DFT results

Q: What does r2SCAN+rVV10 with HSE06 band edges give for MgAs4(100) on top of AlSb(110)?
A: The valence band offset of the film with respect to the substrate is 0.13 eV and the conduction band offset of the film with respect to the substrate is -0.02 eV.

Q: What does r2SCAN+rVV10 with HSE06 band edges give for ScTaO4(010) on top of CaSO4(010)?
A: The valence band offset of the film with respect to the substrate is 0.564 eV and the conduction band offset of the film with respect to the substrate is -1.86 eV.